First-principles data

Ti4IrS8 (C2/m)
functional: DFT-r2SCAN
energy above hull: 8 meV/atom
cohesive energy: 5.19 eV/atom
states at Fermi level: 0.48 per eV per atom
unenhanced Sommerfeld coefficient: 14.6 mJ/(mol K²)
density: 4.64 g/cm³
formation energy with spin-orbit coupling: -1.381 eV/atom